Computed values

TiVCrMn (space group P4mm); r²SCAN + SOC; orbital moment of Ti for c-axis magnetisation -0.004 μ_B; orbital moment of V for c-axis magnetisation -0.020 μ_B; Ti orbital moment for magnetization along the a axis -0.006 μ_B; V orbital moment for magnetization along the a axis -0.021 μ_B
PtCu2Al (space group F-43m); r²SCAN+rVV10; volume 13 Å3/atom
Ni2PdO4 (space group Cmmm); r²SCAN+U; bulk modulus B 144 GPa
BaSiTeO6 (space group P312), at 300 K; r2SCAN meta-GGA; median heat-carrier speed in the least thermally conductive direction 2.0 km/s; median relaxation time τ of the heat carriers in the most thermally resistive direction 15 ps
Sr2LaN2 (space group R-3m); r²SCAN+rVV10; La 5d PDOS per atom integrated over occupied states 1.4; occupied La 5d band center relative to the Fermi level -2.14 eV; La 4f PDOS per atom integrated over occupied states 0.2; occupied La 4f band center relative to the Fermi level -1.62 eV; N 2p PDOS per atom integrated over occupied states 4.4; occupied N 2p band center relative to the Fermi level -1.77 eV
SnO2(101) covered by K3As(0001); r²SCAN+rVV10; work of separation 1.06 J/m2; minimum distance across the interface d_min 2.59 Å; dipole-induced potential shift at the interface -3.38 eV
KAgBeF5 (space group C2/c); r2SCAN meta-GGA; T_ord (mean field) 294 K; Weiss temperature θW -318 K; energy span of the magnon dispersion 146 meV; maximum magnon propagation speed 83 km/s
MnAg4Au5 (space group P4/mmm); r2SCAN meta-GGA; DOS(EF) 0.28 per eV per atom
ZnTi4N5 (space group I4/m); linear response in r²SCAN; total EPC strength 0.60
RbGdBeTe3 (space group Cmcm); r²SCAN+rVV10; modulus of the Gd atomic spin moment with SO coupling 6.99 μ_B
Bi4(P2Se6)3 (space group P-1); r²SCAN+rVV10; energy spacing of the two uppermost valence bands 0.01 eV
Ba2NiSb2 (space group Ibam); r²SCAN+rVV10; average Bader volume of Ba 31.0 Å3; average Bader volume of Ni 15.9 Å3; average Bader volume of Sb 44.8 Å3
TiTaZn4 (space group F-43m); r2SCAN meta-GGA; imaginary dielectric function ε2 (interband only) at 3 eV 13; imaginary dielectric function ε2 (interband only) at 5 eV 7.7
CeTh7O16 (space group Fm-3m); r2SCAN meta-GGA; net spin moment 0.0 Bohr magnetons per atom
Mg6Hf2ZrIn3 (space group C2/m); OFR2; formation energy -0.2 eV/atom
LaRuGe (space group I4/mmm); r2SCAN meta-GGA; Vzz at the La nucleus -1.09 ×10²¹ V/m²; La quadrupolar asymmetry parameter ηQ 0.00; modulus of the lanthanum nuclear quadrupole coupling e²Qq/h 5.44 MHz; frequency of the uppermost La NQR line 1.17 MHz; Vzz at the Ru nucleus -2.91 ×10²¹ V/m²; Ru quadrupolar asymmetry parameter ηQ 0.02
C11H8Cl2N2OZn (space group C2/c), holes; r²SCAN + SOC; absolute Seebeck coefficient S(T = 300 K) at doping level N = 1e+18 cm⁻³ 645 uV/K; absolute Seebeck coefficient S(T = 300 K) at doping level N = 1e+19 cm⁻³ 447 uV/K; absolute Seebeck coefficient S(T = 300 K) at doping level N = 1e+20 cm⁻³ 251 uV/K; absolute Seebeck coefficient S(T = 300 K) at doping level N = 1e+21 cm⁻³ 59 uV/K
Mg2HgZnS4 (space group I-42m), at 300 K; r2SCAN meta-GGA; κL,a 4.5 W/m-K; κL,b 4.5 W/m-K; c-axis lattice thermal conductivity 2.9 W/m-K
VSi2 (space group I4/mmm); rMS-RPBEl; calculated band-gap energy 0.0 eV; vs lab value: VSi2 (P6222): band gap = 0 eV (a metal, no gap)
C13H16N2O6 (space group P-1); r²SCAN + SOC; r2SCAN gap with SOC 3.38 eV
Hf3PdPt2ZnIn2 (space group Amm2); r2SCAN meta-GGA; Drude plasma frequency 3.20 eV; rms electron group velocity at EF 5.72 ×10⁵ m/s; resistivity–mean free path product (ρλ) 28.9 ×10⁻¹⁶ Ω m²; lowest plasma frequency ωp 0.81 eV; ωp,max 5.41 eV; ρ × λ (best axis) 10.4 ×10⁻¹⁶ Ω m²
Ga5Al3SiO14 (space group R3), (10-14) surface; r2SCAN meta-GGA; surface energy γ 1.5 J/m2
La3PtSe2 (space group Immm); r²SCAN+rVV10; L* value 53; color coordinate a* 3; color parameter b* -3; CIELAB chroma C* 5
CuGaAl (space group F-43m); r2SCAN meta-GGA; formation energy -0.2 eV/atom